Calculated properties

Within hybrid DFT (HSE06), a neutral Nb vacancy (14-fold site) in Nb3VRu4 [P4/mmm] (32-atom cell, from the pure elements) (remark: doubtful: it includes the strain energy of another functional's geometry) is found to have a ΔEf of 2.03 eV.
The neutral Zr_Al defect in tetragonal ordered Zr2Ga0.5Al0.5 [P4/mcc] (24-atom cell, from the pure elements) was studied in DFT (r2SCAN), where its ΔEf equals 1.75 eV.
The neutral v_Zn defect in monoclinic ordered Mg0.5Zn0.5Se [Cm] (site 2a at 0.75 0 0.25, Zn-rich) was studied in r²SCAN+rVV10, where its ΔEf equals 4.12 eV.
Within DFT (r2SCAN), the neutral Lu_Ba defect (site 2 of 2) in monoclinic Ba2LuInSe5 [P2_1] (36-atom cell, from the pure elements) is found to have a ΔEf of 2.14 eV.